Calculated properties

Crystal, Symmetry, Functional, Net moment per formula unit [μB]
HgTl3, #221, r2SCAN, 0.00
NiIrZnAl, #166, r2SCAN, 0.00
Mg3Hg3CdPb, #166, PBEsol, 0.00
CeFe2F8, Cm, r²SCAN+U, 0.00